DFT-r2SCAN predicts that N2 Te1 (Fd-3m) (remark: doubtful) has a volume of 25.9 Å³ per atom.
r2SCAN+rVV10 predicts that C20H12Cl2HgN2 (P2/c) has a volume of 12.0 Å³ per atom.